DFT results

- VWO4 (space group P-1): r2SCAN+U average QTAIM charge of V 1.99 e, average QTAIM charge of W 2.89 e, average QTAIM charge of O -1.22 e